DFT results

1. hexagonal Bi$_2$SnTi$_6$ [#189]: r²SCAN distance to the convex hull 99 meV atom⁻¹, cohesive energy of the solid 4.19 eV/atom, Fermi-level density of states 0.38 per eV per atom, band-structure Sommerfeld coefficient γ$_{band}$ 8.10 mJ/(mol K²), D$_{calc}$ 7.67 g/cm3, energy of formation including the spin-orbit interaction -0.174 eV/atom
2. NiPd4Al [Cmmm]: r²SCAN distance to the convex hull 6 meV atom⁻¹, cohesive energy of the solid 4.55 eV/atom, Fermi-level density of states 0.51 per eV per atom, band-structure Sommerfeld coefficient γ$_{band}$ 7.20 mJ/(mol K²), D$_{calc}$ 10.18 g/cm3
3. W$_{0.62}$Ta$_{0.27}$Ni$_{0.11}$ amorphous alloy: r²SCAN (remark: a learned potential made the glass; some cells are partly ordered) S$_{vib}$(300 K) 4.55 k_B per atom, E$_{ZPE}$ 25.9 meV atom⁻¹
4. tetragonal SnSi$_4$C$_5$ [#119]: PET-OMAD-S (machine-learned potential) minimum optical phonon frequency ω$_{min}$ at the Γ point (imaginary modes negative) 134.6 cm-1, orientation-averaged linear thermal expansion coefficient α$_L$(300 K) 2.846 ppm/°C, Grüneisen constant γ at 300 K 0.767, heat capacity at constant pressure (300 K) 149.0 J/(mol K), entropy at 298.15 K 116.0 J/(mol K)
5. BeZnGe2As4 [I-42m]: r²SCAN constant-volume heat capacity at 50 K 46.4 J/(mol K), constant-volume heat capacity at 100 K 105.6 J/(mol K), constant-volume heat capacity at 200 K 159.2 J/(mol K), constant-volume heat capacity at 298 K 178.4 J/(mol K), constant-volume heat capacity at 600 K 193.6 J/(mol K), constant-volume heat capacity at 1000 K 197.6 J/(mol K)
6. Pt3O4 [Pm-3n]: r²SCAN vib. entropy (50 K) 12.6 J/(mol K), vib. entropy (100 K) 46.2 J/(mol K), vib. entropy (200 K) 106.4 J/(mol K), vib. entropy (298 K) 154.0 J/(mol K), vib. entropy (600 K) 256.9 J/(mol K), vib. entropy (1000 K) 340.9 J/(mol K)
7. orthorhombic Ag$_3$Ca$_4$Li [#25]: r²SCAN distance to the convex hull 21 meV atom⁻¹, cohesive energy of the solid 2.54 eV/atom, Fermi-level density of states 0.60 per eV per atom, band-structure Sommerfeld coefficient γ$_{band}$ 11.36 mJ/(mol K²), D$_{calc}$ 3.68 g/cm3
8. tetragonal PtV$_2$TiN [#123]: r²SCAN distance to the convex hull 0.0 meV atom⁻¹, cohesive energy of the solid 6.01 eV/atom, Fermi-level density of states 0.37 per eV per atom, band-structure Sommerfeld coefficient γ$_{band}$ 4.40 mJ/(mol K²), D$_{calc}$ 9.36 g/cm3, energy of formation including the spin-orbit interaction -1.107 eV/atom
9. orthorhombic Ni$_2$FeMnB$_4$ [#25]: r²SCAN, quasi-harmonic to first order, at constant pressure, with the electrons' part, if any C$_p$(300 K) from r2SCAN 150.4 J/(mol K)
10. cubic AgPtMg$_2$ [#225]: r²SCAN+rVV10, harmonic first phonon band gap edge ratio from r2SCAN (upper/lower, 1 when there is no gap) 1.94, phonon zero-point energy computed with the r2SCAN functional 31.6 meV atom⁻¹, S$_{vib}$(298 K, r2SCAN) 141.2 J/(mol K)
11. orthorhombic CoTa [#51], fixed TaIr cell: PBEsol+DMFT electronic specific-heat coefficient γ 7.824 mJ/(mol K²)
12. rhombohedral AuRuBa$_6$ [#148]: r²SCAN distance to the convex hull 84 meV atom⁻¹, cohesive energy of the solid 2.88 eV/atom, Fermi-level density of states 0.62 per eV per atom, band-structure Sommerfeld coefficient γ$_{band}$ 11.68 mJ/(mol K²), D$_{calc}$ 4.69 g/cm3, energy of formation including the spin-orbit interaction -0.129 eV/atom